| compound | symmetry | method | remark | result |
|---|---|---|---|---|
| ZnTa2N4 | Fd-3m, No. 227 | DFT (r2SCAN) | - | net moment per formula unit 0.00 μB |
| BePO3F | P31c, No. 159 | hybrid DFT (HSE06) | - | total spin moment 0.00 μB per formula unit |
| honeycomb lithium iridate | - | HSEsol | in its own antiferromagnetic order | magnetic moment 0.00 μB/formula unit |
| PuRu | Pm-3m | DFT (PBEsol) | doubtful | total spin moment 4.29 μB/formula unit |
| KBa4V3O12 | Im-3m, No. 229 | PBE+U | - | net moment 0.00 μB/formula unit |
| Zn2GeS4 | I-42m, No. 121 | r²SCAN+rVV10 | - | magnetic moment per formula unit 0.00 μB |
| MgVO3 | Cmcm, No. 63 | hybrid DFT (HSE06) | the magnetic order is undecided | total spin moment 0.00 μB/formula unit |
| Pb2(C2O4)Br2 | C2/m, No. 12 | DFT (r2SCAN) | - | magnetic moment per formula unit 0.00 μB |